First-principles data

Ni₄Be₈Ge (space group I4/m, tetragonal); r2SCAN; unit-cell volume (Z = 2) 234.0 Å³
HfCl₂ (space group P6₃/mmc, hexagonal); r²SCAN+rVV10; unit-cell volume 124.3 Å³; number of atoms in the cell 6
TiGeSe₄O₁₂ (space group P-1, triclinic); r2SCAN; cell volume V 271.6 Å³; number of atoms in the cell 18
La₂MnZnAs₂O₂ (space group P-4m2, tetragonal); r2SCAN; cell volume V (8 atoms) 153.2 Å³; volume per atom 19.15 Å³
PrCuGe₃ (space group Cmmm, orthorhombic); r2SCAN; volume of the unit cell (Z = 4) 394.2 Å³; volume per atom 19.71 Å³
Li₂CoGeO₄ (space group P2/m, monoclinic); rigid-ion Morse (force field); unit cell volume (Z = 1) 71.60 Å³
Zr₂TiTe₂ (space group I4/mmm, tetragonal); r²SCAN+D4; unit cell volume 250.7 Å³; number of formula units Z 2
La₄Ir₃RhAu₂ (space group Cm, monoclinic); r2SCAN; cell volume (20 atoms) 469.4 Å³; volume per atom 23.47 Å³